According to DFT (LDA), lead mercury selenide (PbHgSe$_2$) [#123] (on the lattice of PbHgTe2) has a near-Fermi-level density of states (DOS, window half-width ≈ 0.2 eV) of 0.611 states/eV per atom. At the DFT (r2SCAN) level, intermetallic Rh$_2$Al$_3$ [#139] shows a near-Fermi-level density of states (DOS, window half-width ≈ 0.2 eV) of 0.553 states/eV per atom, an orientationally averaged unscreened plasma frequency of 4.353 eV, a basal-plane Drude plasma energy ħω_p of 4.990 eV, an unscreened plasma frequency along c of 2.654 eV, a bulk resistivity × MFP, directional mean of 10.91 10⁻¹⁶ Ω m² and a (ρλ)_ab of 8.323 10⁻¹⁶ Ω m². At the DFT (LDA) level, Lu2Zr2Ag [I4/mmm] shows a near-Fermi-level density of states (DOS, window half-width ≈ 0.2 eV) of 1.228 states/eV per atom. According to r²SCAN+D3(BJ), niobium telluride (NbTe$_2$) [#42] has a near-Fermi-level density of states (DOS, window half-width ≈ 0.2 eV) of 0.924 states/eV per atom and a mean Fermi velocity ⟨v$_F$⟩ of 2.603 10⁵ m/s. At the DFT (LDA) level, TiTaMo2 [F-43m] shows a near-Fermi-level density of states (DOS, window half-width ≈ 0.2 eV) of 1.109 states/eV per atom and a mean Fermi velocity ⟨v$_F$⟩ of 5.202 10⁵ m/s. At the BEEF-vdW level, intermetallic CrAl [#221] (remark: not the ground state) shows a near-Fermi-level density of states (DOS, window half-width ≈ 0.2 eV) of 0.459 states/eV per atom, a mean Fermi velocity ⟨v$_F$⟩ of 3.922 10⁵ m/s, a spin polarisation of the electronic states near the Fermi level of -37.07 % and a largest local magnetic moment (spin contribution) of 2.511 μB. According to TM, 211 MAX phase AlV$_2$C (-1.5% biaxial strain in the (11-20) plane) has a near-Fermi-level density of states (DOS, window half-width ≈ 0.2 eV) of 0.537 states/eV per atom, a strain energy E$_s$ of 6.830 meV per atom and a mean in-plane stress σ$_∥$ (positive = tensile) of -6.314 GPa. According to hybrid DFT (HSE06), tantalum selenide (Ta$_2$Se$_3$) [#11] (+2.4% biaxial strain in the (100) plane, other dimensions held) has a near-Fermi-level density of states (DOS, window half-width ≈ 0.2 eV) of 0.275 states/eV per atom, a strain energy E$_s$ of 12.47 meV per atom and a mean in-plane stress σ$_∥$ (positive = tensile) of 4.065 GPa. According to DFT-PBEsol, ε-Co$_3$N has a near-Fermi-level density of states (DOS, window half-width ≈ 0.2 eV) of 1.191 states/eV per atom, a spin polarisation of the electronic states near the Fermi level of -44.39 % and a largest local magnetic moment (spin contribution) of 0.858 μB. According to hybrid DFT (HSE06), InZr$_4$N$_2$S [#187] (on the lattice of Zr4InC2S) has a near-Fermi-level density of states (DOS, window half-width ≈ 0.2 eV) of 0.362 states/eV per atom. At the DFT (r2SCAN) level, vanadium boride (V$_3$B$_4$) [#71] (at 6 GPa) shows a near-Fermi-level density of states (DOS, window half-width ≈ 0.2 eV) of 0.374 states/eV per atom. According to optPBE-vdW, cobalt zinc germanide (Co$_3$Zn$_2$Ge) [#164] has a near-Fermi-level density of states (DOS, window half-width ≈ 0.2 eV) of 0.444 states/eV per atom.